| formula | symmetry | experimental value | theory | result |
|---|---|---|---|---|
| SrCa$_2$Sn$_9$ intermetallic | #123 | - | r²SCAN | E$_{hull}$ 65 meV per atom; cohesive energy E$_c$ 3.30 eV per atom; density of states at the Fermi level 0.27 per eV per atom; bare Sommerfeld coefficient 7.6 mJ/(mol K²); ρ$_{calc}$ 6.28 g/cm^3; heat of formation with spin-orbit effects included -0.358 eV per atom |
| dichromium nitride (Cr$_2$N) | #141 | Cr2N (hexagonal, P-31m): cohesive energy = 4.78 eV per atom (atomization enthalpy at 298 K, thermochemical cycle), density = 6.51 g/cm³ (theoretical density) | r²SCAN | E$_{hull}$ 153 meV per atom; cohesive energy E$_c$ 4.34 eV per atom; density of states at the Fermi level 0.61 per eV per atom; bare Sommerfeld coefficient 4.32 mJ/(mol K²); ρ$_{calc}$ 5.76 g/cm^3 |
| MgZr4Zn | P4/mmm | - | r²SCAN | E$_{hull}$ 24 meV per atom; cohesive energy E$_c$ 4.42 eV per atom; density of states at the Fermi level 0.98 per eV per atom; bare Sommerfeld coefficient 13.86 mJ/(mol K²); ρ$_{calc}$ 5.76 g/cm^3 |
| LaRhPdSi$_2$ (lanthanum rhodium palladium silicide) | #119 | - | r²SCAN | E$_{hull}$ 52 meV per atom; cohesive energy E$_c$ 5.55 eV per atom; density of states at the Fermi level 0.72 per eV per atom; bare Sommerfeld coefficient 8.50 mJ/(mol K²); ρ$_{calc}$ 7.53 g/cm^3 |
| Sr2Ir | C2/m | - | r²SCAN | E$_{hull}$ 106 meV per atom; cohesive energy E$_c$ 3.73 eV per atom; density of states at the Fermi level 0.51 per eV per atom; bare Sommerfeld coefficient 3.63 mJ/(mol K²); ρ$_{calc}$ 6.40 g/cm^3; heat of formation with spin-orbit effects included -0.138 eV per atom |
| EuPt$_2$Si$_2$ (europium platinum silicide) | #129 | - | r²SCAN | E$_{hull}$ 0.0 meV per atom; cohesive energy E$_c$ 5.65 eV per atom; density of states at the Fermi level 0.68 per eV per atom; bare Sommerfeld coefficient 8.00 mJ/(mol K²); ρ$_{calc}$ 11.17 g/cm^3; heat of formation with spin-orbit effects included -1.065 eV per atom |
| NiRhSb$_6$ (nickel rhodium antimonide) | #12 | - | r²SCAN+rVV10 | E$_{hull}$ 27 meV per atom; cohesive energy E$_c$ 3.71 eV per atom; density of states at the Fermi level 0.36 per eV per atom; bare Sommerfeld coefficient 6.88 mJ/(mol K²); ρ$_{calc}$ 7.57 g/cm^3; heat of formation with spin-orbit effects included -0.264 eV per atom |
| RuPtAs$_6$ (ruthenium platinum arsenide) | #12 | - | r²SCAN | E$_{hull}$ 0.0 meV per atom; cohesive energy E$_c$ 4.06 eV per atom; density of states at the Fermi level 0.005 per eV per atom; bare Sommerfeld coefficient 0.088 mJ/(mol K²); ρ$_{calc}$ 7.94 g/cm^3; heat of formation with spin-orbit effects included -0.410 eV per atom |
| LiSrMgAu$_2$ intermetallic | #119 | - | r²SCAN | E$_{hull}$ 0.0 meV per atom; cohesive energy E$_c$ 3.03 eV per atom; density of states at the Fermi level 0.41 per eV per atom; bare Sommerfeld coefficient 4.90 mJ/(mol K²); ρ$_{calc}$ 7.52 g/cm^3; heat of formation with spin-orbit effects included -0.654 eV per atom |
| ScNi2In | Pmma | - | r²SCAN | E$_{hull}$ 19 meV per atom; cohesive energy E$_c$ 4.38 eV per atom; density of states at the Fermi level 0.76 per eV per atom; bare Sommerfeld coefficient 7.16 mJ/(mol K²); ρ$_{calc}$ 7.13 g/cm^3 |
| CaAg$_2$Al intermetallic | #166 | - | r²SCAN | E$_{hull}$ 51 meV per atom; cohesive energy E$_c$ 3.10 eV per atom; density of states at the Fermi level 0.39 per eV per atom; bare Sommerfeld coefficient 3.68 mJ/(mol K²); ρ$_{calc}$ 5.30 g/cm^3 |
| Ge$_2$Pd$_7$Te | #139 | - | r²SCAN | E$_{hull}$ 51 meV per atom; cohesive energy E$_c$ 4.26 eV per atom; density of states at the Fermi level 0.33 per eV per atom; bare Sommerfeld coefficient 7.8 mJ/(mol K²); ρ$_{calc}$ 10.22 g/cm^3; heat of formation with spin-orbit effects included -0.384 eV per atom |
| Ti$_3$AuC (titanium gold carbide) | #11 | - | r²SCAN | E$_{hull}$ 75 meV per atom; cohesive energy E$_c$ 5.66 eV per atom; density of states at the Fermi level 0.60 per eV per atom; bare Sommerfeld coefficient 7.05 mJ/(mol K²); ρ$_{calc}$ 7.97 g/cm^3; heat of formation with spin-orbit effects included -0.662 eV per atom |
| Fe15Ir | Pm-3m | - | r²SCAN | E$_{hull}$ 0.0 meV per atom; cohesive energy E$_c$ 4.87 eV per atom; density of states at the Fermi level 0.73 per eV per atom; bare Sommerfeld coefficient 27.7 mJ/(mol K²); ρ$_{calc}$ 8.94 g/cm^3; heat of formation with spin-orbit effects included -0.049 eV per atom |
| SrAlF$_6$ (strontium aluminum fluoride) | #225 | - | r²SCAN | E$_{hull}$ 168 meV per atom; cohesive energy E$_c$ 4.72 eV per atom; density of states at the Fermi level 1.35 per eV per atom; bare Sommerfeld coefficient 25.52 mJ/(mol K²); ρ$_{calc}$ 2.55 g/cm^3 |
| Chevrel phase ErMo$_6$S$_8$ | - | - | r²SCAN | E$_{hull}$ 0.0 meV per atom; density of states at the Fermi level 0.37 per eV per atom; bare Sommerfeld coefficient 13.1 mJ/(mol K²); ρ$_{calc}$ 6.13 g/cm^3 |
| Sr2ZrIrO6 | I4/m | - | r²SCAN | E$_{hull}$ 0.0 meV per atom; cohesive energy E$_c$ 6.07 eV per atom; density of states at the Fermi level 0.33 per eV per atom; bare Sommerfeld coefficient 7.8 mJ/(mol K²); ρ$_{calc}$ 7.06 g/cm^3; heat of formation with spin-orbit effects included -2.739 eV per atom |
| HfTi$_4$In$_3$ intermetallic | #123 | - | r²SCAN | E$_{hull}$ 25 meV per atom; cohesive energy E$_c$ 4.25 eV per atom; density of states at the Fermi level 0.64 per eV per atom; bare Sommerfeld coefficient 12.08 mJ/(mol K²); ρ$_{calc}$ 7.64 g/cm^3; heat of formation with spin-orbit effects included -0.215 eV per atom |
| YHfZn4 | Pmmm | - | r²SCAN | E$_{hull}$ 48 meV per atom; cohesive energy E$_c$ 3.05 eV per atom; density of states at the Fermi level 0.64 per eV per atom; bare Sommerfeld coefficient 9.00 mJ/(mol K²); ρ$_{calc}$ 8.13 g/cm^3; heat of formation with spin-orbit effects included -0.322 eV per atom |
| Ba3CaZn3 | Cmcm | - | r²SCAN | E$_{hull}$ 85 meV per atom; cohesive energy E$_c$ 1.92 eV per atom; density of states at the Fermi level 0.91 per eV per atom; bare Sommerfeld coefficient 15.05 mJ/(mol K²); ρ$_{calc}$ 4.19 g/cm^3 |
| La$_2$Pd$_4$ZnSb$_3$ (lanthanum palladium zinc antimonide) | #115 | - | r²SCAN | E$_{hull}$ 28 meV per atom; cohesive energy E$_c$ 4.29 eV per atom; density of states at the Fermi level 0.44 per eV per atom; bare Sommerfeld coefficient 10.4 mJ/(mol K²); ρ$_{calc}$ 8.61 g/cm^3; heat of formation with spin-orbit effects included -0.944 eV per atom |
| Ni$_6$CuZn$_3$ intermetallic | #11 | - | r²SCAN | E$_{hull}$ 42 meV per atom; cohesive energy E$_c$ 3.73 eV per atom; density of states at the Fermi level 0.63 per eV per atom; bare Sommerfeld coefficient 14.8 mJ/(mol K²); ρ$_{calc}$ 9.05 g/cm^3 |
| Sr$_5$ZnGa$_4$ intermetallic | #123 | - | r²SCAN | E$_{hull}$ 102 meV per atom; cohesive energy E$_c$ 2.53 eV per atom; density of states at the Fermi level 0.55 per eV per atom; bare Sommerfeld coefficient 13.0 mJ/(mol K²); ρ$_{calc}$ 4.44 g/cm^3 |
| NbFe intermetallic | #221 | - | r²SCAN | E$_{hull}$ 91 meV per atom; cohesive energy E$_c$ 5.49 eV per atom; density of states at the Fermi level 0.84 per eV per atom; bare Sommerfeld coefficient 3.98 mJ/(mol K²); ρ$_{calc}$ 8.46 g/cm^3 |